Computed values

According to DFT (r2SCAN), orthorhombic CoCaO3 (space group Cmcm) has a ΔHf of -1.98 eV per atom.
According to DFT (r2SCAN), rhombohedral RuZr3S6 (space group R-3) has an average atomic basin volume of zirconium from Bader analysis of 12.8 Å^3, an average atomic basin volume of ruthenium from Bader analysis of 14.5 Å^3 and an average atomic basin volume of sulfur from Bader analysis of 23.7 Å^3.
At the r2SCAN+D3(BJ) level, IrPtAl2 (space group Cmme) shows a mean density of states in a window of roughly ±0.2 eV centred on EF of 0.426 states/eV per atom.
According to DFT (PBEsol), cubic GaFeTi2 (space group F-43m) (lattice parameters set to Mn2FeGa values) has an average electron speed at the Fermi level of 1.886 10⁵ m/s, a G_VRH of 65.90 GPa, a Hill Young's modulus EH of 184.5 GPa, a c11 of 342.5 GPa, a c12 of 289.2 GPa and a c44 of 118.8 GPa.
At the TASK level, GaSbTa2O8 (space group P2) shows a computed band-gap energy of 2.86 eV.
According to hybrid DFT (HSE06), a Be atom occupying a Ga lattice site next to a Be atom occupying a Ga lattice site (Be_Ga–Be_Ga) in beta-gallium oxide (space group C2/m) (remark: the host may rearrange around Be_Ga–Be_Ga(+2)) has a pair binding energy (Fermi level at the host's own trapped hole's level, isolated defects minus complex) of 0.32 eV.
According to r2SCAN+rVV10, monoclinic C2H6Br2SSe (space group P21/c) has a bulk modulus divided by modulus of rigidity of 2.36, a longitudinal sound velocity vL of 2.56 km/s, a transverse elastic wave velocity vt of 1.34 km/s, an average sound speed v_avg of 1.49 km/s, a T_Debye of 181 K and a minimum lattice thermal conductivity κ_min of 0.48 W m⁻¹ K⁻¹.
At the r2SCAN+rVV10 level, cubic lead polonide (space group Fm-3m) shows an average Pb Bader charge of 0.62 e and an average Po Bader charge of -0.62 e.
According to DFT (r2SCAN), monoclinic NaHfO5P (space group C2/c) has a ΔHf of -2.96 eV per atom.
According to r2SCAN+rVV10, Cu3Au(111)/BaO-terminated BaSnO3(001) (cubic perovskite type) has an interlayer distance at the interface of 2.76 Å.
According to r2SCAN+U, CrVO4-type iron phosphate has an average iron spin moment with its induced spin polarisation included of 5 μB.
According to DFT (r2SCAN), Sc2CoAl4Ge2 (space group I4/mmm) has a mean interband ε″ (800–2500 nm) of 22.